First-principles data

| formula | space group | case | method | remark | result |
|---|---|---|---|---|---|
| orthorhombic MgSiN2 | Pna21 | uniaxial strain ∥ [001]: -0.8% | DFT (PBEsol) | - | mean electron mass 0.36 m_e |
| trigonal HfNbS4 | P-3m1 | - | PET-OMat-S (machine-learned potential) | doubtful: it includes the strain energy of another functional's geometry | energy of formation -1.25 eV/atom |
| PdCu6Ge2 | Immm | - | r2SCAN meta-GGA | - | field gradient Vzz (Pd) 4.88 ×10²¹ V/m²; field gradient's asymmetry (Pd) 0.74; quadrupole coupling size (Pd) 77.9 MHz; highest NQR line (Pd) 21.5 MHz; field gradient Vzz (Ge) 11.6 ×10²¹ V/m²; field gradient's asymmetry (Ge) 0.86 |
| cubic Rb2SiF6 | Fm-3m | - | r2SCAN meta-GGA | doubtful | hole mass (harmonic mean over directions) 8.787 m_e |